{"compound": "orthorhombic NaAlF4(010)/orthorhombic Bi2TeO6(010) interface", "method": "r2SCAN+rVV10 with HSE06 band edges", "valence offset (film less substrate) [eV]": -2.53, "conduction offset (film less substrate) [eV]": 3.79}